First-principles data

crystal, space group, method, remark, result
tetragonal YAcF6, #84, HSE06 hybrid DFT, -, computed smallest direct gap 9.21 eV; computed band gap with SOC 9.06 eV; computed SOC-corrected minimum direct gap 9.06 eV
orthorhombic Na2LaTcN4, #31, HSE06 hybrid DFT, -, computed smallest direct gap 3.09 eV; computed band gap with SOC 3.03 eV
monoclinic Na2IrH2F8, #12, HSE06 hybrid DFT, -, computed smallest direct gap 2.36 eV
orthorhombic barium americate, #74, HSE06 hybrid DFT, -, computed smallest direct gap 2.23 eV
C14H18N12O8Zn, P-1, r2SCAN+rVV10, -, computed smallest direct gap 2.93 eV
Rb2PrDyTe4, P2/m, r2SCAN+rVV10, 4f levels left out, computed smallest direct gap 1.53 eV; computed band gap with SOC 1.23 eV; computed SOC-corrected minimum direct gap 1.23 eV
CoGeS3, P42/mnm, HSE06 hybrid DFT, -, computed smallest direct gap 3.02 eV
Sr2SmCu2TaO8, P4/mmm, HSE06 hybrid DFT, 4f levels left out, computed smallest direct gap 3.18 eV; computed band gap with SOC 2.84 eV